DFT results

| Crystal | Symmetry | Case | Method | Remark | Result |
|---|---|---|---|---|---|
| P2S2Se | Immm | - | revTPSS | - | D(E) averaged from about 0.2 eV below to about 0.2 eV above E_F 0.268 states/eV per atom |
| CuPt-ordered In2AsSb | R3m | at 2 GPa | MACE-MPA-0 (machine-learned potential) | - | cell volume per atom 31.6 Å^3/atom |
| Sr4Se3 | R-3m | - | a learned potential, harmonic, on a structure that the potential relaxed and DFT didn't | - | lowest zone-center optical phonon frequency (MLIP, imaginary shown as negative) 46 1/cm; highest Γ-point phonon frequency without LO-TO splitting (machine-learning potential) 189 1/cm; lowest phonon frequency at cell-doubling wavevectors from a machine-learning potential (negative if imaginary) 18 1/cm; most negative phonon frequency (MLIP, 0 if no imaginary modes) 0 1/cm; phonon ω_max (MLIP) 189 1/cm; MLIP-predicted mean phonon wavenumber 114 1/cm |
| MnVSb2O8 | Cmmm | - | r2SCAN meta-GGA | - | a-axis length 6.441 Å; b-axis lattice constant 6.547 Å; cell parameter along the c axis 6.274 Å; ρ 5.993 g/cc; avg. NN distance r_NN 1.966 Å; shortest interatomic distance 1.948 Å |
| K2UNp2Se6 | C2/m | - | r2SCAN+rVV10 | - | nearest-neighbour bond length d(U–Se) 2.85 Å; nearest-neighbour bond length d(Np–Se) 2.93 Å; nearest-neighbour bond length d(K–Se) 3.31 Å |
| Ba5Bi2O2 | Cc | - | HSEsol | - | calculated min. direct gap 1.34 eV; ρ 6.02 g/cc; energy above the convex hull of competing phases 24 meV atom⁻¹ |
| Y2MgRu3 | P6_3/mmc | - | r2SCAN meta-GGA | - | ρλ along the worst axis 20.9 ×10⁻¹⁶ Ω m²; spin polarization of the current -7 % |
| C20H14O2 | P-1 | - | r2SCAN+rVV10 | - | E_form -0.11 eV per atom |
| Mg2ScPt3 | P4/mmm | - | HSE12 | - | lowest q = 0 optical phonon frequency ν_opt (minus sign if imaginary) 84.21 1/cm |
| hydrogen sulphide | I4_1/acd | - | r2SCAN+rVV10 shifted to the HSE06 gap | - | photon energy at which the direct absorption coefficient reaches 1 μm⁻¹ 5.24 eV; calculated absorption onset energy minus bandgap 0.80 eV; photon energy at which the direct absorption coefficient reaches 10 μm⁻¹ 5.79 eV; α_direct at λ = 589 nm 0.00 per μm; theoretical maximum power conversion efficiency of a 0.5 μm thick solar cell from direct absorption 0.0 % |
| Sr2AuP | R-3m | - | MACE-MPA-0 (machine-learned potential) | without LO-TO splitting | ω_max(Γ) 195 1/cm |
| LaY6In | P4/mmm | - | r2SCAN meta-GGA | - | main component V_zz of the EFG tensor at La 4.38 ×10²¹ V/m²; electric field gradient asymmetry η at the lanthanum nucleus 0.00; magnitude of e²qQ/h at the La site 21.8 MHz; highest NQR transition frequency for La 4.68 MHz; main component V_zz of the EFG tensor at In 3.53 ×10²¹ V/m²; electric field gradient asymmetry η at the indium nucleus 0.00 |
| CsSrBr2Cl | P4/mbm | - | r2SCAN+rVV10 | - | calculated min. direct gap 5.32 eV |
| ordered Sn0.2Si0.8C | R3m | - | PET-OMat-S+D3(BJ) (machine-learned potential) | - | lowest q = 0 optical phonon frequency ν_opt (minus sign if imaginary) 105.7 1/cm; average κ_L at room temperature 132.4 W/mK; κ_L (⊥ c, 300 K) 173.8 W/mK; κ_L,c(300 K) 49.57 W/mK; lattice thermal conductivity (κ_xx + κ_yy + κ_zz)/3 at room temperature with one isotope per element 164.5 W/mK |
| NiAu2GaO6 | C2/c | temperature: 600 K | r2SCAN+U | - | upper cut-off frequency enclosing 50% of the integrated spectral thermal conductivity κ(ω) 63 1/cm; upper cut-off frequency enclosing 90% of the integrated spectral thermal conductivity κ(ω) 137 1/cm |
| Ir3RhAl4 | I4/mmm | (100) surface, film 10.6 angstroms in thickness | HSE12 | - | calculated energy gap 0.00 eV |